First-principles data

Compound & Space group & Theory & Electron mobility μ$_{e}$ (full matrix elements) [cm²/Vs] & μ$_{h}$ from full matrix elements [cm²/Vs] \\
\hline
BaCaBr$_{4}$ & #13 & full matrix elements in PBEsol, on HSE06's bands & 38 & 1 \\